compound; case; functional; remark; result
amorphous HfSiO4; W on Hf's site; hybrid DFT (HSE06); "this method missed its lab check; a learned potential made the glass; often inside a band"; standard deviation over sites of the vertical level above valence band (charge 0 to -1) 0.10 eV
amorphous TiO2; interstitial Ti; hybrid DFT (HSE06); "this method missed its lab check; a learned potential made the glass"; standard deviation over sites of the vertical level above valence band (charge +3 to +4) 0.19 eV
amorphous Al0.25Si0.125O0.625; F_O defect; hybrid DFT (HSE06); "this method missed its lab check; a learned potential made the glass; HSE06 spreads holes too much in silica; only 3 of 6 sites gave a value"; "standard deviation over sites of the vertical level above valence band (charge 0 to +1) 0.37 eV; standard deviation over sites of the vertical level above valence band (charge 0 to -1) 0.42 eV"
amorphous Ta2O5; Ti on Ta's site; hybrid DFT (HSE06); "this method missed its lab check; a learned potential made the glass"; "standard deviation over sites of the vertical level above valence band (charge 0 to -1) 0.15 eV; standard deviation over sites of the vertical level above valence band (charge -2 to -1) 0.38 eV"
amorphous As2Se3; holes trapped by the film itself; hybrid DFT (HSE06); "this method missed its lab check; a learned potential made the glass"; "standard deviation over sites of the vertical level above valence band (charge +2 to +1) 0.39 eV; standard deviation over sites of the vertical level above valence band (charge +1 to 0) 0.36 eV"
amorphous Si–N (42.9 at.% Si and 57.1 at.% N); Se_Si defect; hybrid DFT (HSE06); "this method missed its lab check in oxides; a learned potential made the glass"; "standard deviation over sites of the vertical level above valence band (charge +1 to 0) 0.57 eV; standard deviation over sites of the vertical level above valence band (charge -1 to 0) 0.44 eV"
amorphous La0.4O0.6; Gd_La defect; hybrid DFT (HSE06); "this method missed its lab check; a learned potential made the glass"; standard deviation over sites of the vertical level above valence band (charge +1 to 0) 0.30 eV
amorphous Al0.4O0.6; V_O defect; hybrid DFT (HSE06); "this method missed its lab check; a learned potential made the glass"; "standard deviation over sites of the vertical level above valence band (charge +1 to +2) 0.67 eV; standard deviation over sites of the vertical level above valence band (charge +1 to 0) 0.41 eV; standard deviation over sites of the vertical level above valence band (charge 0 to +1) 0.54 eV; standard deviation over sites of the vertical level above valence band (charge -1 to 0) 0.38 eV; standard deviation over sites of the vertical level above valence band (charge -2 to -1) 0.74 eV"
amorphous Hf0.3333O0.6667; Ce_Hf defect; hybrid DFT (HSE06); "this method missed its lab check; a learned potential made the glass"; "standard deviation over sites of the vertical level above valence band (charge 0 to -1) 0.14 eV; standard deviation over sites of the vertical level above valence band (charge -1 to 0) 0.09 eV"
amorphous Zr0.1818Al0.1818O0.6364; B_i defect; hybrid DFT (HSE06); "this method missed its lab check; a learned potential made the glass"; standard deviation over sites of the vertical level above valence band (charge +1 to +2) 0.38 eV
amorphous Zr0.3333O0.6667; Ni_i defect; hybrid DFT (HSE06); "this method missed its lab check; a learned potential made the glass"; "standard deviation over sites of the vertical level above valence band (charge +3 to +2) 0.36 eV; standard deviation over sites of the vertical level above valence band (charge +2 to +1) 0.36 eV; standard deviation over sites of the vertical level above valence band (charge +1 to +2) 0.18 eV; standard deviation over sites of the vertical level above valence band (charge 0 to +1) 0.47 eV"
amorphous Sr0.2Ti0.2O0.6; S_O defect; hybrid DFT (HSE06); "this method missed its lab check; a learned potential made the glass; only 2 of 6 sites gave a value"; standard deviation over sites of the vertical level above valence band (charge +2 to +1) 0.20 eV